First-principles data

- Zr6TiRh5 (Immm): DFT-r2SCAN Bader volume averaged over Zr sites 14.4 Å3, Bader volume averaged over Ti sites 13.9 Å3, Bader volume averaged over Rh sites 23.1 Å3
- Ac3MoO6Cl3 (P63/m): DFT-r2SCAN Bader volume averaged over Ac sites 20.7 Å3, Bader volume averaged over Mo sites 9.0 Å3, Bader volume averaged over O sites 12.7 Å3, Bader volume averaged over Cl sites 26.4 Å3
- Fe6CoIr (Cmmm): DFT-r2SCAN Bader volume averaged over Fe sites 11.1 Å3, Bader volume averaged over Co sites 11.9 Å3, Bader volume averaged over Ir sites 18.5 Å3
- TiCoIrPt (Pmmm): DFT-r2SCAN Bader volume averaged over Ti sites 8.6 Å3, Bader volume averaged over Co sites 10.8 Å3, Bader volume averaged over Ir sites 17.9 Å3, Bader volume averaged over Pt sites 17.9 Å3
- La2MgGa7 (P-4m2): DFT-r2SCAN Bader volume averaged over La sites 23.9 Å3, Bader volume averaged over Mg sites 6.8 Å3, Bader volume averaged over Ga sites 21.9 Å3
- Mg6PtIn2 (P-62m): DFT-r2SCAN Bader volume averaged over Mg sites 7.8 Å3, Bader volume averaged over Pt sites 48.5 Å3, Bader volume averaged over In sites 47.5 Å3
- Ni6Zn2Ge (P-62m): DFT-r2SCAN Bader volume averaged over Ni sites 11.4 Å3, Bader volume averaged over Zn sites 11.0 Å3, Bader volume averaged over Ge sites 12.0 Å3
- AgGaAl4 (P21/m): DFT-r2SCAN Bader volume averaged over Ag sites 20.1 Å3, Bader volume averaged over Ga sites 19.4 Å3, Bader volume averaged over Al sites 14.7 Å3